DFT results

compound, symmetry, functional, remark, energy relative to the most stable decomposition products [meV atom⁻¹]
Bi2O3, C2/m, r2SCAN+D4, with spin-orbit coupling, 42